Calculations on Ca₂Au₂Ag₂Si₃Ge (No. 5) with hybrid DFT (HSE06) yield a cell volume V of 386.9 Å³ and a number of formula units Z of 2.